Calculated properties

According to AM05, AuCuLa2 [#166] (in the unit cell of La2PtAu) has a DOS near EF (about ±0.2 eV) of 1.694 states/eV per atom and an average Fermi velocity of 2.001 10⁵ m/s. According to r2SCAN+rVV10, Ba4BiP2 [I-42d] has an average QTAIM atomic volume of Ba of 29.2 Å3, an average QTAIM atomic volume of Bi of 51.8 Å3 and an average QTAIM atomic volume of P of 41.5 Å3.